Computed values

| formula | space group | theory | result |
|---|---|---|---|
| ScBi3Se4TeS | Cm | rev-vdW-DF2 | unit cell volume 566.8 Å³; number of formula units Z 2; volume per atom 28.34 Å³ |
| ScInN2 | P4/mmm | DFT-r2SCAN | unit cell volume 48.19 Å³; number of atoms in the cell 4 |
| Y16BC7S8 | P-1 | DFT-HSE06 | conventional cell volume (Z = 1) 610.2 Å³; volume per atom 19.07 Å³ |
| ScNbO4 | C2/c | DFT-PBEsol | volume of the conventional unit cell 259.3 Å³; number of formula units Z 4 |
| Cu3Ru4O12 | Cmmm | DFT-r2SCAN | volume of the conventional unit cell 419.9 Å³; number of formula units Z 2; volume per atom 11.05 Å³ |
| TaAlC2 | P4/mmm | DFT-HSE06 | unit-cell volume 41.60 Å³; number of atoms in the cell 4 |
| Au3Ni4In2 | C2/m | DFT-HSE06 | cell volume 267.1 Å³; number of formula units Z 2 |
| Bi2In2Te2Se3 | R-3m | r2SCAN+rVV10 | cell volume V (hexagonal axes) 856.4 Å³; number of atoms in the cell 27 |
| Mg8Hg23TcSe32 | P-42m | r2SCAN+rVV10 | unit cell volume 1804 Å³; number of formula units Z 1 |
| IrRhSn4 | P4/mmm | SCAN | cell volume (Z = 1) 125.0 Å³ |
| Sr2ZrTiO6 | I4/m | MACE-MPA-0 (machine-learned potential) | volume of the unit cell 266.3 Å³; number of atoms in the cell 20 |
| Sn3Pb2S2Se3 | Imm2 | DFT-r2SCAN | volume of the conventional unit cell 549.2 Å³; number of atoms in the cell 20 |
| GdFeO3 | Pnma | PBE+U | unit cell volume 237.0 Å³; number of atoms in the cell 20 |
| Mg5Au6Sn | Cmmm | DFT-r2SCAN | unit cell volume 434.2 Å³; number of formula units Z 2 |
| AlSi2As | R3m | DFT-r2SCAN | volume of the conventional unit cell (hexagonal axes, Z = 3) 260.0 Å³ |
| Ta3Ti3WCo5 | Imm2 | EAM (force field) | unit cell volume 353.1 Å³; number of formula units Z 2; volume per atom 14.71 Å³ |